Calculated properties

1. AgCs2I5 (space group #69): r²SCAN+rVV10 mean Cs Bader volume 40.6 Å3, mean Ag Bader volume 28.2 Å3, mean I Bader volume 51.0 Å3
2. AuPd2Fe (space group #123): r²SCAN net spin moment 0.97 μB per atom